Crystal	Symmetry	Theory	Remark	Result
δ-MoN	P63mc, hexagonal	r2SCAN meta-GGA	-	unit cell volume (Z = 8) 160.6 Å³; volume per atom 10.04 Å³
Li3Cd	Pm-3m, cubic	r2SCAN meta-GGA	-	conventional cell volume (Z = 1) 74.12 Å³; volume per atom 18.53 Å³
Nb3Ni3Si2B	P-62m	GGA-PBE	-	cell volume V (Z = 1) 116.2 Å³
Pt5S8Se2	P-3m1, trigonal	r2SCAN+D3(BJ)	-	volume of the conventional unit cell 285.2 Å³; number of atoms in the cell 15
Co3CuAg2Sn2	Pmm2	PET-OMat-S (machine-learned potential)	-	cell volume (8 atoms) 122.1 Å³
HfTiN2	P-6m2, hexagonal	GGA-PBE	-	unit cell volume (4 atoms) 43.14 Å³; volume per atom 10.78 Å³
alpha-CsCl	-	rev-vdW-DF2	-	cell volume 68.78 Å³; number of atoms in the cell 2; volume per atom 34.39 Å³
MnV3O(OH)10·H2O	Pc	r2SCAN+U+rVV10	-	unit-cell volume 439.6 Å³; number of formula units Z 2; volume per atom 7.850 Å³
HfZrSiGeO8	I-4m2, tetragonal	HSE06 hybrid DFT	-	volume of the unit cell 268.4 Å³; number of formula units Z 2
half-Heusler MgNiSb	F-43m, cubic	r2SCAN meta-GGA	-	cell volume V (Z = 4) 219.6 Å³
Cs4LaCe3S8	R-3m, rhombohedral	r2SCAN+rVV10	-	volume of the unit cell (hexagonal axes, Z = 3) 1522 Å³
InBiO4	P2/c, monoclinic	HSE06 hybrid DFT	-	volume of the unit cell 155.3 Å³; number of atoms in the cell 12; volume per atom 12.94 Å³
TiWPtCu	P4mm, tetragonal	EAM (force field)	doubtful: it relaxed to a cell whose proportions differ from the given one's by over 8%	unit cell volume 60.06 Å³; number of formula units Z 1; volume per atom 15.02 Å³
Ru3Zn	Imm2, orthorhombic	MACE-MPA-0 (machine-learned potential)	-	volume of the conventional unit cell (8 atoms) 111.8 Å³
NbZrGe2O8	I-4m2, tetragonal	MACE-MPA-0 (machine-learned potential)	-	conventional cell volume 284.7 Å³; number of formula units Z 2
cubic perovskite CsCaBr3	Pm-3m	DFT-LDA	-	cell volume V 170.9 Å³; number of formula units Z 1